Computed values

r2SCAN+U gives HfTi3O5 (space group P1) a total spin moment of 0.00 μB per formula unit.
r2SCAN+rVV10 gives AgPaRbTe3 (space group P2_1/m, No. 11) a total magnetic moment of 0.00 μB per formula unit.
r²SCAN gives AgPb2(PO4)2 (space group P-1) a magnetic moment per formula unit of 0.00 μB.
GGA-PBE gives Cl2EuI4Sr2 (space group C2/c, No. 15) a net magnetic moment of 7.00 μB per formula unit.
HSE predicts that GaLiO2 (space group I4_1/amd, No. 141) has a total spin moment of 0.00 μB/formula unit.
GGA-PBE predicts that Mg2Pr (space group I4_1/amd, No. 141) (remark: another spin order may be lower) has a magnetic moment per formula unit of 2.46 μB.
r²SCAN predicts that NiO6Pr2Sc (space group P2_1/c, No. 14) (remark: 4f moments left out; the magnetic order is undecided) has a magnetic moment of 1.0 μB/formula unit.
vdW-DF-cx predicts that BaCl2Na2Te (space group P-3m1, No. 164) has a total spin moment of 0.00 μB/formula unit.
r²SCAN predicts that Ni2SiAs (space group P21/m) has a net magnetic moment of 0.00 μB/formula unit.
HSE gives Ruddlesden–Popper O7Sr3Zr2 (space group Cmc2_1, No. 36) a magnetic moment per formula unit of 0.00 μB.
r²SCAN predicts that Co2O8Te3 (space group C2/c, No. 15) has a net moment of 0.00 μB per formula unit.
GGA-PBEsol gives CuAu-type HgZr a total spin moment of 0.00 μB per formula unit.
r²SCAN gives Fe4Pt (space group R-3m, No. 166) a total magnetic moment of 12.09 μB per formula unit.
r²SCAN gives Bi3PtO7 (space group C2221) a net moment of 0.00 μB/formula unit.
r²SCAN gives K2Ni3S2 (space group R-3m) a magnetic moment of 0.00 μB/formula unit.
r2SCAN+U gives FHMgNiO2 (space group P3m1, No. 156) (remark: the magnetic order is undecided) a net magnetic moment per formula unit of 0.67 μB.
r2SCAN+rVV10 predicts that CsCu2S2 (space group Pnnm, No. 58) has a total magnetic moment of 0.00 μB/formula unit.
HSE predicts that AgAlSi2As4 (space group I-4) has a total spin moment per formula unit of 0.00 μB.
r2SCAN+rVV10 predicts that Ni2Sc2Te5 (space group P-1) (remark: the magnetic order is undecided) has a total spin moment per formula unit of 0.00 μB.
r2SCAN+rVV10 gives Ag2GaInS4 (space group I-4, No. 82) a total magnetic moment of 0.00 μB per formula unit.
r²SCAN predicts that As3Be2CsMn2 (space group P4mm, No. 99) has a magnetic moment per formula unit of 0.00 μB.
r2SCAN+rVV10 gives NNb4P3 (space group Imm2, No. 44) a magnetic moment of 0.00 μB per formula unit.
r²SCAN predicts that CrB-type YCo (space group Cmcm) has a net moment of 0.00 μB/formula unit.
r²SCAN gives Ba6ZnV2O12 (space group C2/m) a total spin moment per formula unit of 0.00 μB.